Formula	Symmetry	Functional	Cell volume (hexagonal axes) [Å³]	Number of atoms in the cell	Volume per atom [Å³]
HgZnSTe	R3m	Stillinger-Weber (force field)	312.0	12	26.00